Calculated properties

According to r2SCAN+rVV10, N2O2S3 (space group C2/c) has a computed electronic band gap of 1.51 eV.
At the r2SCAN+rVV10 with HSE06 band edges level, a Nb atom occupying a W lattice site in O8P2W (space group C2/m) (remark: further charges may be stable) shows a no-phonon line energy for electron trapping by the defect in charge state 0 of 1.98 eV, a relaxation energy E_rel (electron capture, initial charge 0) of 1.45 eV, a mean phonon energy E_ph for capture of an electron by the 0 charge state of 84 meV, a lower bound on the HR factor for electron capture at charge 0 of 17.2 and a classical energy barrier to non-radiative electron capture by the defect in charge state 0 of 0.05 eV.
At the DFT-r2SCAN level, Ba2BiPt4Sn3 (space group P-4m2) shows a volume-normalized absorption cross section of a small nanosphere in water (400–700 nm) of 27 μm²/μm³ and a volume-normalized absorption cross section of a small nanosphere in water (700–1350 nm) of 4.9 μm²/μm³.
At the DFT-r2SCAN level, AlAsBN (space group P3m1) shows a mean atomic volume of 13.0 Å³/atom.
At the DFT-r2SCAN level, SrPb4Se4S (space group Immm) (-2% biaxial strain in the (100) plane) shows an E_strained − E_unstrained of 7.595 meV per atom and a mean in-plane stress σ_∥ (positive = tensile) of -2.101 GPa.
According to PBEsol+DMFT at 600 K with a fixed double counting, FeNbTe (space group F-43m) (double counting: fixed, bands: pbesol, kelvin: 600) has a DMFT magnetic-ion character of the band-edge states (lesser of the two edge values, 0 if there is no gap or a broad band defines it) of 0.00 %.
According to HSE06+SOC, conduction electrons in MgNaO7P2Rb (space group Cmc21) has a peak τ-scaled power factor σS²/τ at 600 K of 8.6 ×10¹⁰ W/(m K² s) and a peak τ-scaled power factor σS²/τ at 900 K of 16 ×10¹⁰ W/(m K² s).
At the DFT-r2SCAN level, Cr2Rh8Zn (space group C2/m) shows a computed electronic band gap of 0.00 eV.
According to DFT-r2SCAN, AgCa6In5 (space group P2/m) has a shear modulus μ of 21.5 GPa, a Young's modulus of 54.3 GPa, a Poisson ratio (ν) of 0.26, a density of 4.60 g/cm^3, a bulk modulus of 38.4 GPa and a universal anisotropy of 2.7.
According to r2SCAN+SOC, conduction electrons in BaF7P (space group P-1) has a S (600 K, doping 1e+18 cm⁻³) of -523 μV K⁻¹, a S (600 K, doping 1e+19 cm⁻³) of -327 μV K⁻¹, a S (600 K, doping 1e+20 cm⁻³) of -147 μV K⁻¹ and a S (600 K, doping 1e+21 cm⁻³) of -40 μV K⁻¹.
According to r2SCAN+rVV10, As2Ba3Pd2 (space group Immm) has a mean atoms-in-molecules (AIM) basin volume for Ba of 28.6 Å3, a mean atoms-in-molecules (AIM) basin volume for Pd of 25.3 Å3 and a mean atoms-in-molecules (AIM) basin volume for As of 33.0 Å3.
According to r2SCAN+rVV10, the (01-14) surface of Na2Ca2N (space group P-3m1) has a surface formation energy of 0.47 J m⁻².
According to DFT-r2SCAN, HoMn2Si2 (space group I4/mmm) has a total magnetic moment without the 4f contribution of 0.00 μB per formula unit.
At the DFT-r2SCAN level, AgCa2Zn (space group P21/m) shows a visible light transmittance of a 10 nm film of 46 %, a spectral width of the indefinite-permittivity range of 0.00 eV and an average interband dielectric loss factor ε″ over the 800–2500 nm band of 30.
According to DFT-r2SCAN, AlBaSr2 (space group P4/mmm) has a maximum ρλ over the transport axes of 731 ×10⁻¹⁶ Ω m².
At the r2SCAN with HSE06 band edges level, a missing Ca atom in walstromite (BaCa2O9Si3) (2i site at (0.27, 0.22, 0.49), under the growth conditions most favorable for the defect) (remark: further charges may be stable) shows a formation energy (E_F = E_g/2) of 0.93 eV.